DFT results

Within MACE-MPA-0 (machine-learned potential), NbTiCN [#123] (remark: without LO-TO splitting) is found to have a highest phonon wavenumber at q = 0 (without LO–TO splitting) of 531 cm⁻¹. Ti₂NH [#156] was studied in r²SCAN, where its ρ(300 K) equals 15.2 μΩ cm. Au₃Mn₄Ti₂ [#129] (transition: Néel) was studied in PBE force theorem, mean field, where its MFA Néel temperature from force-theorem Jij equals 1652 K. Within PBEsol, a Co dopant on a Ni site in SnHg₂NiLi₄ [#160] (1 in every 4 substituted) is found to have an a-axis length of 4.453 Å, a lattice constant c of 22.45 Å, an average distance from the dopant site to its 8 nearest neighbors of 2.658 Å and a relative change in mean atomic volume of -0.119 %. La₄AsP₃ [#221] was studied in PBEsol, where its vt (polycrystal) equals 2.849 km/s and its elastic Debye temperature θD equals 313.5 K. Within PBEsol, TiIr₂W [#123] is found to have an atomic volume of 14.7 Å³/atom. Within PBEsol, KCsBr₂ [#123] is found to have a density of 3.283 g/cc, a mean nearest-neighbor separation of 3.474 Å, a mean K–neighbor distance (6 nearest neighbors) of 3.475 Å and a mean Cs–neighbor distance (6 nearest neighbors) of 3.475 Å. Within WC, AlCuRh [#216] is found to have an electronic DOS in a window of about ±0.2 eV centered on the Fermi energy of 0.452 states/eV per atom and a mean Fermi speed of 5.739 10⁵ m/s.